Simulation summary

With PBEsol with the coupling to phonons, we obtain for pyrite-type palladium diarsenide an electronic specific heat coefficient γ of 1.32 mJ/(mol K²). With PBEsol with the coupling to phonons, we obtain for Cu3 Se4 Zr1 [P-43m, cubic] an electronic specific heat coefficient γ of 21.59 mJ/(mol K²). Calculations on Cd1 Pd1 Sb1 [F-43m, cubic] with PBEsol with the coupling to phonons yield an electronic specific heat coefficient γ of 3.26 mJ/(mol K²). Calculations on Mg1 N1 Y3 [Pm-3m, cubic] with PBEsol with the coupling to phonons yield an electronic specific heat coefficient γ of 13.55 mJ/(mol K²). With PBEsol with the coupling to phonons, we obtain for Sn1 Te1 Ti1 [P4/nmm, tetragonal] an electronic specific heat coefficient γ of 3.05 mJ/(mol K²). Calculations on Ba2Bi2Sb [Imm2] with PBEsol with the coupling to phonons yield an electronic specific heat coefficient γ of 11.33 mJ/(mol K²). With PBEsol with the coupling to phonons, we obtain for Be2 Cu1 Ir1 [Fm-3m, cubic] an electronic specific heat coefficient γ of 3.49 mJ/(mol K²). With PBEsol with the coupling to phonons, we obtain for H1 Hf2 N1 [P3m1, trigonal] an electronic specific heat coefficient γ of 1.97 mJ/(mol K²). With PBEsol with the coupling to phonons, we obtain for PdAg2H2 [P-3m1] an electronic specific heat coefficient γ of 2.92 mJ/(mol K²). Calculations on B4 Ir1 Tc1 [Pmm2, orthorhombic] with PBEsol with the coupling to phonons yield an electronic specific heat coefficient γ of 7.42 mJ/(mol K²). With PBEsol with the coupling to phonons, we obtain for CsCl-type LuPd [Pm-3m, cubic] an electronic specific heat coefficient γ of 3.30 mJ/(mol K²). With PBEsol with the coupling to phonons, we obtain for Mo1 Tc1 Zn1 [I4mm, tetragonal] an electronic specific heat coefficient γ of 11.44 mJ/(mol K²). With PBEsol with the coupling to phonons, we obtain for Ba2 Bi1 Cd1 [Fm-3m, cubic] an electronic specific heat coefficient γ of 19.77 mJ/(mol K²). Calculations on C2 Ti1 V1 [R-3m, rhombohedral] with PBEsol with the coupling to phonons yield an electronic specific heat coefficient γ of 5.30 mJ/(mol K²). With PBEsol with the coupling to phonons, we obtain for Al2 Ir1 Li1 [Fm-3m, cubic] an electronic specific heat coefficient γ of 5.27 mJ/(mol K²). Calculations on Ba2 Ga1 Pt1 [Amm2, orthorhombic] with PBEsol with the coupling to phonons yield an electronic specific heat coefficient γ of 18.56 mJ/(mol K²).